Na2LaTcN4 (Pmn21) | r2SCAN | number of 2p electrons per nitrogen atom in filled states: 4.0 | occupied N 2p band centre relative to the VBM: -1.93 eV
InMg₂ (Pnma) | r2SCAN | number of 5s electrons per indium atom in filled states: 1.6 | occupied In 5s band center relative to the Fermi level: -5.59 eV | number of 5p electrons per indium atom in filled states: 3.3 | occupied In 5p band center relative to the Fermi level: -2.66 eV
Pb3GeBr8 (R-3m) | r2SCAN+rVV10 | number of 4p electrons per bromine atom in filled states: 5.3 | occupied Br 4p band centre relative to the VBM: -1.94 eV
InMn₅Rh₆ (Immm) | r2SCAN | number of 3d electrons per manganese atom in filled states: 5.5 | occupied Mn 3d band center relative to the Fermi level: -2.80 eV | number of 4d electrons per rhodium atom in filled states: 8.5 | occupied Rh 4d band center relative to the Fermi level: -2.49 eV | number of 5s electrons per indium atom in filled states: 1.2 | occupied In 5s band center relative to the Fermi level: -6.53 eV
La₂Pt₅Si (Imm2) | r2SCAN | number of 3p electrons per silicon atom in filled states: 2.8 | occupied Si 3p band center relative to the Fermi level: -4.36 eV
Li4VBr6F (Cm) | r2SCAN+U+rVV10 | number of 3d electrons per vanadium atom in filled states: 3.3 | occupied V 3d band centre relative to the VBM: -1.50 eV | number of 4p electrons per bromine atom in filled states: 5.5 | occupied Br 4p band centre relative to the VBM: -1.73 eV | number of 2p electrons per fluorine atom in filled states: 5.9 | occupied F 2p band centre relative to the VBM: -4.37 eV
Sr2OsH6 (Fm-3m) | r2SCAN | number of 5d electrons per osmium atom in filled states: 7.6 | occupied Os 5d band centre relative to the VBM: -1.00 eV | number of 1s electrons per hydrogen atom in filled states: 1.4 | occupied H 1s band centre relative to the VBM: -3.15 eV
Ag₂BaO₃ (Pmmn) | r2SCAN | number of 4d electrons per silver atom in filled states: 9.4 | occupied Ag 4d band center relative to the Fermi level: -4.13 eV | number of 5p electrons per barium atom in filled states: 5.9 | occupied Ba 5p band center relative to the Fermi level: -11.75 eV | number of 2p electrons per oxygen atom in filled states: 5.1 | occupied O 2p band center relative to the Fermi level: -3.08 eV
Ba2CuIrO6 (I4/mmm) | r2SCAN+U | number of 2p electrons per oxygen atom in filled states: 5.1 | occupied O 2p band centre relative to the VBM: -2.74 eV
BaIrLa₂Sr (P4/mmm) | r2SCAN | number of 5d electrons per iridium atom in filled states: 8.1 | occupied Ir 5d band center relative to the Fermi level: -2.59 eV
B₄CeOs₄ (P4₂/n) | r2SCAN | number of 2p electrons per boron atom in filled states: 2.5 | occupied B 2p band centre relative to the VBM: -4.71 eV
Li6Zn3(BO3)4 (P-1) | r2SCAN | number of 3d electrons per zinc atom in filled states: 9.9 | occupied Zn 3d band centre relative to the VBM: -4.22 eV | number of 2p electrons per boron atom in filled states: 1.0 | occupied B 2p band centre relative to the VBM: -4.47 eV | number of 2p electrons per oxygen atom in filled states: 5.2 | occupied O 2p band centre relative to the VBM: -2.85 eV
InNb₃ (Cmcm) | r2SCAN | number of 4d electrons per niobium atom in filled states: 4.2 | occupied Nb 4d band center relative to the Fermi level: -1.78 eV | number of 5s electrons per indium atom in filled states: 1.0 | occupied In 5s band center relative to the Fermi level: -6.45 eV | number of 5p electrons per indium atom in filled states: 2.3 | occupied In 5p band center relative to the Fermi level: -2.55 eV
Ge₁₃P₃Si₁₆ (P1) | r2SCAN | number of 4s electrons per germanium atom in filled states: 1.3 | occupied Ge 4s band center relative to the Fermi level: -10.22 eV | number of 4p electrons per germanium atom in filled states: 2.7 | occupied Ge 4p band center relative to the Fermi level: -4.76 eV | number of 3p electrons per silicon atom in filled states: 2.7 | occupied Si 3p band center relative to the Fermi level: -4.99 eV
Mo₅SnV₆ (Immm) | r2SCAN | number of 5p electrons per tin atom in filled states: 3.1 | occupied Sn 5p band center relative to the Fermi level: -3.81 eV
AgBa₂Ge₃Pd₄ (P4̄m2) | r2SCAN | number of 5p electrons per barium atom in filled states: 6.0 | occupied Ba 5p band center relative to the Fermi level: -13.32 eV | number of 4d electrons per palladium atom in filled states: 9.4 | occupied Pd 4d band center relative to the Fermi level: -3.13 eV | number of 4d electrons per silver atom in filled states: 9.9 | occupied Ag 4d band center relative to the Fermi level: -4.79 eV
BaSr2TeO6 (P21/c) | r2SCAN | number of 2p electrons per oxygen atom in filled states: 5.2 | occupied O 2p band centre relative to the VBM: -1.77 eV
BaGaGdO₇Zn₃ (P6₃mc) | r2SCAN | number of 3d electrons per zinc atom in filled states: 9.9 | occupied Zn 3d band centre relative to the VBM: -4.46 eV | number of 4s electrons per gallium atom in filled states: 0.5 | occupied Ga 4s band centre relative to the VBM: -5.82 eV | number of 4p electrons per gallium atom in filled states: 0.8 | occupied Ga 4p band centre relative to the VBM: -3.81 eV
AlCsF₆Pd (Pnma) | r2SCAN | number of 5p electrons per cesium atom in filled states: 5.9 | occupied Cs 5p band centre relative to the VBM: -6.61 eV | number of 4d electrons per palladium atom in filled states: 8.3 | occupied Pd 4d band centre relative to the VBM: -1.77 eV | number of 3p electrons per aluminum atom in filled states: 0.5 | occupied Al 3p band centre relative to the VBM: -5.89 eV
C₈H₂₄Br₂N₄ (P2₁/c) | r2SCAN+rVV10 | number of 2p electrons per carbon atom in filled states: 3.0 | occupied C 2p band centre relative to the VBM: -4.96 eV | number of 1s electrons per hydrogen atom in filled states: 0.7 | occupied H 1s band centre relative to the VBM: -5.60 eV | number of 2p electrons per nitrogen atom in filled states: 3.9 | occupied N 2p band centre relative to the VBM: -5.92 eV
TlNiO3 (Pnma) | r2SCAN+U | number of 6s electrons per thallium atom in filled states: 0.8 | occupied Tl 6s band center relative to the Fermi level: -5.64 eV | number of 6p electrons per thallium atom in filled states: 0.7 | occupied Tl 6p band center relative to the Fermi level: -3.64 eV | number of 3d electrons per nickel atom in filled states: 8.1 | occupied Ni 3d band center relative to the Fermi level: -3.64 eV
Cu₂MnO₂₄P₆Ti₃ (P1) | r2SCAN+U | number of 3p electrons per phosphorus atom in filled states: 1.0 | occupied P 3p band center relative to the Fermi level: -7.05 eV | number of 2p electrons per oxygen atom in filled states: 5.0 | occupied O 2p band center relative to the Fermi level: -4.80 eV
InRh4S8 (F-43m) | r2SCAN | number of 5s electrons per indium atom in filled states: 1.0 | occupied In 5s band center relative to the Fermi level: -6.55 eV | number of 5p electrons per indium atom in filled states: 1.5 | number of 4d electrons per rhodium atom in filled states: 7.8 | occupied Rh 4d band center relative to the Fermi level: -2.49 eV | number of 3p electrons per sulfur atom in filled states: 4.4
La₄PSnTe₂ (P2/m) | r2SCAN+rVV10 | number of 5d electrons per lanthanum atom in filled states: 2.0 | number of 4f electrons per lanthanum atom in filled states: 0.2 | occupied La 4f band center relative to the Fermi level: -1.98 eV | number of 5s electrons per tin atom in filled states: 1.3 | occupied Sn 5s band center relative to the Fermi level: -6.85 eV | number of 5p electrons per tin atom in filled states: 3.0